YbAl2S4 (Cccm, #66), absolute temperature 300 K by r2SCAN meta-GGA => κ-weighted median phonon group velocity for transport along the most conductive direction 2.6 km s⁻¹, τ_median of heat carriers along the axis of largest κ 2.8 ps
Ti4PtAg (P4/mmm, #123) by DFT (PBEsol) => min. optical phonon freq. at Γ (imag. as negative) 85.38 cm⁻¹
D019 Fe3Ge (P63/mmc) by r2SCAN meta-GGA => C11 233 GPa, C12 100 GPa, C13 78.3 GPa, C33 287 GPa, C44 34.6 GPa
InGaN2 (P-3m1, #164) by r2SCAN meta-GGA => strong-absorption onset (α = 10 μm⁻¹) 3.343 eV, R at 589 nm 25.81 %, n(589 nm) 3.060, imaginary refractive index (589 nm) 0.123, n(193 nm) 2.500, imaginary refractive index (193 nm) 2.655
PbLaO2(NO3) (Cm, #8) by r²SCAN+rVV10 => electron effective mass along b 2.1 m₀, electron effective mass me* at 17° to [101] 5.6 m₀, electron effective mass me* at 27° from c 6.6 m₀
ZnAs2 (P21/c), (001) surface, ending in ZnAs over ZnAs and 2 As by r2SCAN meta-GGA => calculated surface band gap 0.52 eV
Sr2BiInO6 (P21/c, #14) by r²SCAN with spin–orbit coupling => Seebeck coefficient along the maximum-conductivity direction at zero doping and T = 900 K -726 uV/K, intrinsic S at T = 900 K along the principal axis with the smallest σ -686 uV/K
BiAl2S4 (P4/nnc), S vacancy, in the growth that favours it most by r²SCAN with HSE06 band edges => charge-state +2 formation energy (EF at the VB maximum) -0.86 eV, charge-state +1 formation energy (EF at the VB maximum) 1.25 eV, charge-state 0 formation energy (EF at the VB maximum) 2.48 eV, charge-state -1 formation energy (EF at the VB maximum) 5.04 eV, charge-state -2 formation energy (EF at the VB maximum) 8.54 eV
Ta5Pd (P-1, #2) by r2SCAN meta-GGA => Debye temperature ΘD from the average sound velocity 270.9 K
LiTaO3 (R3c, #161), diffusion of the F(O)-v(O) complex, rhombohedral, q=+1 by HSE06 hybrid DFT => energy barrier for migration in at least the [1 2 -1] direction 2.11 eV, maximum saddle-point energy of jumps in which the solute moves 2.11 eV
Ba2InBi2F (P42/mcm), (111) surface by r²SCAN+rVV10 => surface energy 0.6 J m-2
Cu2MgO4 (R3m, #160) by r2SCAN meta-GGA => B0 170 GPa
TeS2 (C2, #5), sheet, 1L by PET-OMat-S+D3(BJ) (machine-learned potential) (remark: doubtful: it relaxed to a cell whose proportions differ from the given one's by over 8%) => cleavage energy 0.4 J m-2
Ruddlesden-Popper Ba2ZrO4 by r2SCAN meta-GGA => vibrational Helmholtz energy A_vib at 50 K 46 meV atom⁻¹, vibrational Helmholtz energy A_vib at 100 K 43 meV atom⁻¹, vibrational Helmholtz energy A_vib at 200 K 28 meV atom⁻¹, vibrational Helmholtz energy A_vib at 298 K 3 meV atom⁻¹, vibrational Helmholtz energy A_vib at 600 K -112 meV atom⁻¹, vibrational Helmholtz energy A_vib at 1000 K -322 meV atom⁻¹
BaRh2GeP (I4mm, #107), (103)-oriented surface, top layer Rh, then P and, on the other side, top layer Rh, then Ge by r2SCAN meta-GGA => mean specific surface energy 0.99 J m-2, directionally averaged mean tensile surface stress f -0.1 N/m
Pt2TiTeSe5 (Cm, #8) by DFT (PBEsol) => B0 42 GPa